Simulation summary

the PdP2O6 (210)/SiC (110) (F-43m) interface was studied in r2SCAN+rVV10, where its ideal work of separation (W_sep) equals 2.37 J/m^2 and its smallest cross-interface atomic separation equals 1.68 Å.

Within r2SCAN+rVV10, C12H11N5O6S (space group P-1) is found to have a VB1–VB2 splitting of 0.10 eV.

Within r2SCAN, the S_i defect in Co14Ni (space group P42/mnm) is found to have a binding energy Eb of one inserted S atom of -1.29 eV, an effective volume of one added sulfur atom of 16.0 Å^3 and a net spin moment change of the simulation cell after inserting one sulfur atom of -0.57 Bohr magnetons.

Br2I4PuRb2 (space group C2/m) was studied in r2SCAN+U, where its E above hull equals 45 meV atom⁻¹ and its crystal density equals 4.63 g cm⁻³.

The O 1s core level of orthorhombic LaTiO3 (space group Pnma) was studied in HSE06, where its electron binding energy with the valence band edge Ev taken as zero equals 529.33 eV.

the Al (111)/TiTc (111) interface was studied in r2SCAN+rVV10, where its ideal work of separation (W_sep) equals 4.67 J/m^2, its smallest cross-interface atomic separation equals 2.40 Å and its contact potential difference (CPD) equals -0.07 eV.

Ba2CoWO6 (space group Fm-3m) was studied in r2SCAN+U, where its average on-site IFC (Ba) equals 114 N/m, its average on-site IFC (Co) equals 139 N/m, its average on-site IFC (W) equals 601 N/m and its average on-site IFC (O) equals 187 N/m.

Within HSE06+D3(BJ), HfSn2S6 (space group P-31m) (on the lattice of HfTi2S6) (remark: without LO-TO splitting) is found to have an ω_max(Γ) of 389 1/cm.

Within r2SCAN, BaMg2O3 (space group Immm) is found to have a position of the strongest Raman peak of 320 1/cm, a percentage share of the strongest Raman line in the spectrum's area of 38, a scattering efficiency of the strongest Raman line of 17 ×10⁻⁹ per cm per sr, a Raman scattering efficiency dS/dΩ summed over all modes of 44 ×10⁻⁹ per cm per sr and an average ion-clamped dielectric constant of 3.54.

Within r2SCAN, AsMnZr (space group P-62m) is found to have a ρλ figure of merit along the worst transport axis of 28.3 ×10⁻¹⁶ Ω m².

Be4KO7Sb (space group P63mc) was studied in r2SCAN shifted to the HSE06 gap, where its absorption threshold for vertical transitions at α = 1 μm⁻¹ equals 6.05 eV, its calculated energy difference ΔE (absorption onset minus band gap) equals 0.52 eV, its absorption threshold for vertical transitions at α = 10 μm⁻¹ equals 6.35 eV, its absorption coefficient at 589 nm from direct transitions equals 0.00 per μm and its theoretical maximum power conversion efficiency of a 0.5 μm thick solar cell from direct absorption equals 0.0 %.

Within r2SCAN shifted to the HSE06 gap, F6HHgRb2 (space group C2/m) is found to have a calculated energy difference ΔE (absorption onset minus band gap) of 0.03 eV, an absorption threshold for vertical transitions at α = 10 μm⁻¹ of 3.85 eV, an absorption coefficient at 589 nm from direct transitions of 0.00 per μm and a theoretical maximum power conversion efficiency of a 0.5 μm thick solar cell from direct absorption of 3.0 %.